| Compound | Theory | Remark | Result |
|---|---|---|---|
| amorphous Si88Zr12 oxide | r2SCAN+rVV10 | a learned potential made the glass | harmonic heat capacity (500 K) 0.875 J/(g K); harmonic heat capacity (600 K) 0.931 J/(g K) |
| amorphous In59Hf24Si17 oxide | r2SCAN+rVV10 | a learned potential made the glass | harmonic heat capacity (500 K) 0.418 J/(g K); harmonic heat capacity (600 K) 0.433 J/(g K) |
| amorphous SiO₀.₃₁₇N₁.₁₂₂ | r2SCAN+rVV10 | a learned potential made the glass | harmonic heat capacity (500 K) 0.957 J/(g K); harmonic heat capacity (600 K) 1.03 J/(g K) |
| Co₅₀Fe₂₁Ta₁₇Nb₁₂ glass | r²SCAN | a learned potential made the glass | harmonic heat capacity (100 K) 0.181 J/(g K); harmonic heat capacity (150 K) 0.233 J/(g K); harmonic heat capacity (200 K) 0.258 J/(g K); harmonic heat capacity (250 K) 0.272 J/(g K); harmonic heat capacity (300 K) 0.280 J/(g K); harmonic heat capacity (400 K) 0.288 J/(g K) |
| amorphous (SnO₂)₀.₆(MgO)₀.₂₈₉(Ga₂O₃)₀.₁₁₁ | r2SCAN+rVV10 | a learned potential made the glass | harmonic heat capacity (500 K) 0.528 J/(g K); harmonic heat capacity (600 K) 0.547 J/(g K) |
| amorphous La53Hf47 oxide | r2SCAN+rVV10 | a learned potential made the glass | harmonic heat capacity (100 K) 0.143 J/(g K); harmonic heat capacity (150 K) 0.203 J/(g K); harmonic heat capacity (200 K) 0.246 J/(g K); harmonic heat capacity (250 K) 0.277 J/(g K); harmonic heat capacity (300 K) 0.298 J/(g K); harmonic heat capacity (400 K) 0.324 J/(g K) |
| Co₈₃P₁₇ glass | r²SCAN | a learned potential made the glass | harmonic heat capacity (100 K) 0.236 J/(g K); harmonic heat capacity (150 K) 0.325 J/(g K); harmonic heat capacity (200 K) 0.373 J/(g K); harmonic heat capacity (250 K) 0.400 J/(g K); harmonic heat capacity (300 K) 0.417 J/(g K); harmonic heat capacity (400 K) 0.435 J/(g K) |
| Co₃₉Fe₂₁Zr₁₇B₂₃ glass | r²SCAN | a learned potential made the glass | harmonic heat capacity (100 K) 0.218 J/(g K); harmonic heat capacity (150 K) 0.302 J/(g K); harmonic heat capacity (200 K) 0.352 J/(g K); harmonic heat capacity (250 K) 0.385 J/(g K); harmonic heat capacity (300 K) 0.406 J/(g K); harmonic heat capacity (400 K) 0.432 J/(g K) |
| amorphous Ge₂₆Sb₃₀Se₄₄ | r2SCAN+rVV10 | a learned potential made the glass | harmonic heat capacity (500 K) 0.272 J/(g K); harmonic heat capacity (600 K) 0.274 J/(g K) |
| amorphous La39Ti37Si24 oxide | r2SCAN+rVV10 | a learned potential made the glass | harmonic heat capacity (100 K) 0.202 J/(g K); harmonic heat capacity (150 K) 0.299 J/(g K); harmonic heat capacity (200 K) 0.374 J/(g K); harmonic heat capacity (250 K) 0.430 J/(g K); harmonic heat capacity (300 K) 0.473 J/(g K); harmonic heat capacity (400 K) 0.531 J/(g K) |
| amorphous (HfO₂)₀.₄₆₄(Al₂O₃)₀.₁₉(ZrO₂)₀.₃₄₅ | r2SCAN+rVV10 | a learned potential made the glass | harmonic heat capacity (100 K) 0.143 J/(g K); harmonic heat capacity (150 K) 0.225 J/(g K); harmonic heat capacity (200 K) 0.292 J/(g K); harmonic heat capacity (250 K) 0.344 J/(g K); harmonic heat capacity (300 K) 0.383 J/(g K); harmonic heat capacity (400 K) 0.434 J/(g K) |
| amorphous (SiO₂)₀.₇₇₉(ZrO₂)₀.₁₆₈(B₂O₃)₀.₀₅₃ | r2SCAN+rVV10 | a learned potential made the glass | harmonic heat capacity (500 K) 0.860 J/(g K); harmonic heat capacity (600 K) 0.915 J/(g K) |
| Fe₇₃Cr₆Si₅B₁₆ glass | r²SCAN | a learned potential made the glass | harmonic heat capacity (500 K) 0.502 J/(g K); harmonic heat capacity (600 K) 0.510 J/(g K) |
| amorphous (ZrO₂)₀.₈₃₇(Ta₂O₅)₀.₁₆₃ | r2SCAN+rVV10 | a learned potential made the glass | harmonic heat capacity (100 K) 0.154 J/(g K); harmonic heat capacity (150 K) 0.239 J/(g K); harmonic heat capacity (200 K) 0.306 J/(g K); harmonic heat capacity (250 K) 0.355 J/(g K); harmonic heat capacity (300 K) 0.391 J/(g K); harmonic heat capacity (400 K) 0.436 J/(g K) |
| amorphous Si65B29Y6 oxynitride with 38% N | r2SCAN+rVV10 | a learned potential made the glass | harmonic heat capacity (100 K) 0.222 J/(g K); harmonic heat capacity (150 K) 0.367 J/(g K); harmonic heat capacity (200 K) 0.496 J/(g K); harmonic heat capacity (250 K) 0.609 J/(g K); harmonic heat capacity (300 K) 0.705 J/(g K); harmonic heat capacity (400 K) 0.855 J/(g K) |
| amorphous (SiO₂)₀.₅(TiO₂)₀.₂₅(ZrO₂)₀.₂₅ | r2SCAN+rVV10 | a learned potential made the glass | harmonic heat capacity (100 K) 0.229 J/(g K); harmonic heat capacity (150 K) 0.358 J/(g K); harmonic heat capacity (200 K) 0.463 J/(g K); harmonic heat capacity (250 K) 0.546 J/(g K); harmonic heat capacity (300 K) 0.613 J/(g K); harmonic heat capacity (400 K) 0.709 J/(g K) |
| amorphous Hf88Ba12 oxynitride with 41% N | r2SCAN+rVV10 | a learned potential made the glass | harmonic heat capacity (100 K) 0.115 J/(g K); harmonic heat capacity (150 K) 0.163 J/(g K); harmonic heat capacity (200 K) 0.200 J/(g K); harmonic heat capacity (250 K) 0.228 J/(g K); harmonic heat capacity (300 K) 0.249 J/(g K); harmonic heat capacity (400 K) 0.276 J/(g K) |
| amorphous B₇₃N₂₇ (2.450 g/cc) | r2SCAN+rVV10 | a learned potential made the glass | harmonic heat capacity (100 K) 0.147 J/(g K); harmonic heat capacity (150 K) 0.344 J/(g K); harmonic heat capacity (200 K) 0.567 J/(g K); harmonic heat capacity (250 K) 0.783 J/(g K); harmonic heat capacity (300 K) 0.978 J/(g K); harmonic heat capacity (400 K) 1.29 J/(g K) |
| amorphous Si₀.₆₂Al₀.₂₇Ca₀.₁₁O₀.₉₃₃N₀.₅₄₈ | r2SCAN+rVV10 | a learned potential made the glass | harmonic heat capacity (500 K) 0.957 J/(g K); harmonic heat capacity (600 K) 1.02 J/(g K) |
| amorphous Si63B25Zn12 oxide | r2SCAN+rVV10 | a learned potential made the glass; the cells have voids | harmonic heat capacity (100 K) 0.279 J/(g K); harmonic heat capacity (150 K) 0.416 J/(g K); harmonic heat capacity (200 K) 0.532 J/(g K); harmonic heat capacity (250 K) 0.632 J/(g K); harmonic heat capacity (300 K) 0.716 J/(g K); harmonic heat capacity (400 K) 0.848 J/(g K) |